DFT results

Formula  Symmetry  System  Functional  Remark  Result  observed
amorphous HfO2  -  Mn on Hf's site, mean over sites  r²SCAN  the same calculation in HSE06 failed its lab check; a learned potential made the glass  transition level above valence band (+1/0) 0.32 eV; transition level above valence band (0/-1) 1.51 eV; transition level above valence band (-1/-2) 2.42 eV  -
VSrO3  P-1  -  r2SCAN+U  -  mean phonon frequency (Sr) 123 cm-1; mean phonon frequency (V) 349 cm-1; mean phonon frequency (O) 419 cm-1  -
Ba3CdTe2O9  P-3m1  -  r²SCAN  -  wavelength (dip in reflectance) 580 nm; reflectance (dip in reflectance) 8 %  -
ordered CuIn0.5Al0.5Se2  I-4  V_{Cu} center, 2c site (0, 0.5, 0.25), most favorable growth conditions for this defect  r2SCAN with HSE06 band edges  -  formation energy with Fermi level at valence band top (charge 0) 0.52 eV; formation energy with Fermi level at valence band top (charge -1) 0.60 eV  -
Y6AsSe5  C2/m  -  r²SCAN  -  permittivity at 633 nm (ε1) -3.2; permittivity at 633 nm (ε2) 1.9  -
lüneburgite (Mg3[BPO4(OH)3]2·6H2O)  -  -  r2SCAN+rVV10  -  shear modulus 37.4 GPa; Young's modulus 92.1 GPa; Poisson ratio 0.23; density 2.27 g/cm³; hydrostatic bulk modulus 56.0 GPa; universal anisotropy index 0.50  density = 2.204 g/cm³ (lüneburgite, triclinic, calculated from X-ray cell)
CrVP2O8F2  P-1  at a temperature of 600 K  r2SCAN+U  -  lattice thermal conductivity (a) 5.1 W/(m K); lattice thermal conductivity (b) 3.9 W/(m K); lattice thermal conductivity (c) 5.6 W/(m K)  -
W2AlNaO8  P-3m1  at the lattice parameters of InAlW2O8  HSE  -  onset of strong absorption (10 per μm) 6.429 eV; reflectance at 589 nm 6.868 %; refractive index at 589 nm 1.710; extinction coefficient at 589 nm 0.000; refractive index at 193 nm 2.543; extinction coefficient at 193 nm 0.123  unstrained W2AlNaO8 (orthorhombic): refractive index = 1.658 (at 589 nm, least principal value)